Computed values

InPd4Sr2Ge3 (space group P-4m2, tetragonal) by r²SCAN => energy above hull 24 meV/atom, cohesive energy 4.11 eV/atom, states at Fermi level 0.51 per eV per atom, unenhanced Sommerfeld coefficient 12.0 mJ/(mol K²), density 7.55 g/cm³
BiLa4SbN (space group Cmcm, orthorhombic) by r²SCAN+rVV10 => energy above hull 67 meV/atom, cohesive energy 5.13 eV/atom, states at Fermi level 0.46 per eV per atom, unenhanced Sommerfeld coefficient 7.63 mJ/(mol K²), density 7.18 g/cm³, formation energy with spin-orbit coupling -1.263 eV/atom
Bi3YLa2 (space group P-3m1, trigonal) by r²SCAN+rVV10 => energy above hull 5 meV/atom, cohesive energy 4.65 eV/atom, states at Fermi level 0.10 per eV per atom, unenhanced Sommerfeld coefficient 1.38 mJ/(mol K²), density 7.95 g/cm³, formation energy with spin-orbit coupling -1.233 eV/atom
MnY2Ge2 (space group C2/m, monoclinic) by r²SCAN => energy above hull 0.0 meV/atom, cohesive energy 4.68 eV/atom, states at Fermi level 0.15 per eV per atom, unenhanced Sommerfeld coefficient 1.75 mJ/(mol K²), density 5.95 g/cm³
Ru2NdSi2 (space group I4/mmm, tetragonal) by r²SCAN => energy above hull 0.0 meV/atom, states at Fermi level 0.41 per eV per atom, unenhanced Sommerfeld coefficient 4.85 mJ/(mol K²), density 7.73 g/cm³
CuCm2O4 (space group I4/mmm, tetragonal) by r²SCAN+U => energy above hull 0.0 meV/atom, states at Fermi level 0.14 per eV per atom, unenhanced Sommerfeld coefficient 0.41 ×10⁻⁴ k_B/K per atom, density 11.04 g/cm³, net moment 0.00 μB per formula unit, formation energy with spin-orbit coupling -2.783 eV/atom
CrB-type AlZr (space group Cmcm, orthorhombic) by r²SCAN => energy above hull 22 meV/atom, cohesive energy 5.16 eV/atom, states at Fermi level 0.58 per eV per atom, unenhanced Sommerfeld coefficient 2.74 mJ/(mol K²), density 5.00 g/cm³; vs observed: density = 5.022 g/cm³ (X-ray density)
Ni2CuSn4 (space group R-3m) by r²SCAN => energy above hull 13 meV/atom, cohesive energy 3.87 eV/atom, states at Fermi level 0.33 per eV per atom, unenhanced Sommerfeld coefficient 5.46 mJ/(mol K²), density 8.35 g/cm³, formation energy with spin-orbit coupling -0.115 eV/atom
GaRuY (space group Pnma, orthorhombic) by r²SCAN => energy above hull 0.0 meV/atom, cohesive energy 5.03 eV/atom, states at Fermi level 0.71 per eV per atom, unenhanced Sommerfeld coefficient 4.98 mJ/(mol K²), density 7.58 g/cm³
AgNiTe2 (space group R-3m) by r²SCAN => energy above hull 88 meV/atom, cohesive energy 3.10 eV/atom, states at Fermi level 0.51 per eV per atom, unenhanced Sommerfeld coefficient 4.84 mJ/(mol K²), density 8.03 g/cm³, formation energy with spin-orbit coupling -0.085 eV/atom
RhLa3Ge (space group Pnma, orthorhombic) by r²SCAN => energy above hull 77 meV/atom, cohesive energy 4.97 eV/atom, states at Fermi level 0.84 per eV per atom, unenhanced Sommerfeld coefficient 9.95 mJ/(mol K²), density 6.77 g/cm³
Hf2Ni2Zn (space group P4/mbm) by r²SCAN => energy above hull 20 meV/atom, cohesive energy 5.14 eV/atom, states at Fermi level 0.75 per eV per atom, unenhanced Sommerfeld coefficient 8.85 mJ/(mol K²), density 11.48 g/cm³, formation energy with spin-orbit coupling -0.451 eV/atom
Fe8Mo3Nb (space group P3m1, trigonal) by r²SCAN => energy above hull 120 meV/atom, cohesive energy 4.96 eV/atom, states at Fermi level 0.60 per eV per atom, unenhanced Sommerfeld coefficient 16.9 mJ/(mol K²), density 8.65 g/cm³
Ga2ZnTi3 (space group P4/mmm, tetragonal) by r²SCAN => energy above hull 24 meV/atom, cohesive energy 3.97 eV/atom, states at Fermi level 0.45 per eV per atom, unenhanced Sommerfeld coefficient 6.30 mJ/(mol K²), density 6.23 g/cm³
wurtzite BiIn by r²SCAN+rVV10 => energy above hull 15 meV/atom, cohesive energy 2.62 eV/atom, states at Fermi level 0.02 per eV per atom, unenhanced Sommerfeld coefficient 0.10 mJ/(mol K²), density 7.11 g/cm³, formation energy with spin-orbit coupling -0.010 eV/atom
InZnPdY (space group F-43m, cubic) by r²SCAN => energy above hull 78 meV/atom, cohesive energy 3.67 eV/atom, states at Fermi level 0.37 per eV per atom, unenhanced Sommerfeld coefficient 3.48 mJ/(mol K²), density 8.05 g/cm³
CoBaSi (space group P4/nmm, tetragonal) by r²SCAN+rVV10 => energy above hull 0.0 meV/atom, cohesive energy 4.42 eV/atom, states at Fermi level 0.44 per eV per atom, unenhanced Sommerfeld coefficient 3.12 mJ/(mol K²), density 4.90 g/cm³
MgLaSi (space group P4/nmm, tetragonal) by r²SCAN => energy above hull 26 meV/atom, cohesive energy 4.01 eV/atom, states at Fermi level 0.28 per eV per atom, unenhanced Sommerfeld coefficient 1.98 mJ/(mol K²), density 4.34 g/cm³
FeCu2Zn (space group P4mm) by r²SCAN => energy above hull 80 meV/atom, cohesive energy 3.47 eV/atom, states at Fermi level 0.37 per eV per atom, unenhanced Sommerfeld coefficient 3.48 mJ/(mol K²), density 8.56 g/cm³
Zn11AuBa (space group C2/m, monoclinic) by r²SCAN => energy above hull 113 meV/atom, cohesive energy 1.81 eV/atom, states at Fermi level 0.32 per eV per atom, unenhanced Sommerfeld coefficient 9.9 mJ/(mol K²), density 7.91 g/cm³, formation energy with spin-orbit coupling -0.152 eV/atom
SnIn2Sr (space group P2_1/m, monoclinic) by r²SCAN => energy above hull 71 meV/atom, cohesive energy 2.88 eV/atom, states at Fermi level 0.29 per eV per atom, unenhanced Sommerfeld coefficient 2.72 mJ/(mol K²), density 5.80 g/cm³, formation energy with spin-orbit coupling -0.419 eV/atom
Sr2Pd6ZnSi (space group C2/m) by r²SCAN => energy above hull 95 meV/atom, cohesive energy 4.05 eV/atom, states at Fermi level 0.32 per eV per atom, unenhanced Sommerfeld coefficient 7.6 mJ/(mol K²), density 7.43 g/cm³
Ag3BaS3 (space group P6_3/m, hexagonal) by r²SCAN+rVV10 => energy above hull 123 meV/atom, cohesive energy 3.68 eV/atom, states at Fermi level 0.41 per eV per atom, unenhanced Sommerfeld coefficient 6.72 mJ/(mol K²), density 5.20 g/cm³
Ni7Fe3 (space group C2/m, monoclinic) by r²SCAN => energy above hull 14 meV/atom, cohesive energy 4.77 eV/atom, states at Fermi level 0.60 per eV per atom, unenhanced Sommerfeld coefficient 14.2 mJ/(mol K²), density 8.78 g/cm³